Computed values

HoIrGe in Pnma | r²SCAN | cell volume (12 atoms) 220.3 Å³